PBEsol gives cubic IrMnRhSi in #216 a cell volume (Z = 4) of 209.2 Å³ and a volume per atom of 13.07 Å³.